Computed values

| formula | symmetry | theory | absorption of a small sphere in water (400 to 700 nm) [μm²/μm³] | absorption of a small sphere in water (700 to 1350 nm) [μm²/μm³] |
|---|---|---|---|---|
| CaNi2Zn3 | P6/mmm, hexagonal | DFT (r2SCAN) | 16 | 6.7 |
| BaRuZn3 | Pm-3m, cubic | DFT (r2SCAN) | 24 | 15 |
| SrLaCu2Si2 | P-3m1 | DFT (r2SCAN) | 23 | 6.0 |
| LaRu2As2 | P4/nmm | DFT (r2SCAN) | 17 | 6.4 |
| Sr3LaCu2O8 | Amm2, orthorhombic | DFT (r2SCAN) | 32 | 21 |
| MgMn2AuN | P4/mmm, tetragonal | DFT (r2SCAN) | 21 | 9.7 |
| Ca2ZnGa | Fm-3m, cubic | DFT (r2SCAN) | 24 | 7.6 |
| YPd9Zn2 | P4/mmm, tetragonal | DFT (r2SCAN) | 15 | 6.4 |
| Ti4PdC2 | Cmcm | DFT (r2SCAN) | 14 | 6.2 |
| Sr5Ge2Si | I4/mcm, tetragonal | DFT (r2SCAN) | 14 | 3.7 |
| Ba3RuO7 | P4/mbm, tetragonal | DFT (r2SCAN) | 28 | 6.8 |
| La3Pt4Al2 | C2/m, monoclinic | DFT (r2SCAN) | 20 | 6.0 |